Calculations on Mg14AlSn (Amm2) with r2SCAN yield a real part of the dielectric function at 633 nm of -32 and an imaginary part of the dielectric function at 633 nm of 14.
Calculations on the barium yttrium zinc germanide BaYZn<sub>2</sub>Ge<sub>2</sub> (P6<sub>3</sub>/mmc, No. 194) with r2SCAN yield a real part of the dielectric function at 633 nm of -0.09 and an imaginary part of the dielectric function at 633 nm of 19.